GGA-PBEsol run on Al₂Ta₃Zr₃ (No. 155) finished: electronic DOS in a window of about ±0.4 eV centered on the Fermi energy = 1.185 states/eV per atom
HSE12s run on PtFe₄Hf (No. 216) finished: electronic DOS in a window of about ±0.4 eV centered on the Fermi energy = 0.441 states/eV per atom, spin polarisation in the vicinity of the Fermi level = -48.35 %, largest local magnetic moment (spin contribution) = 3.290 μ_B
r²SCAN run on ordered W₀.₅Mo₀.₅Pt (No. 123), neutral platinum vacancy, 32-atom supercell (remark: doubtful: the average over energy may be far from the value at the Fermi level itself, and can even change the other way) finished: electronic DOS in a window of about ±0.4 eV centered on the Fermi energy = 0.698 states/eV per atom
GGA-PBEsol run on ScSb2 (P4/nmm), on the lattice of USb2 finished: electronic DOS in a window of about ±0.4 eV centered on the Fermi energy = 0.737 states/eV per atom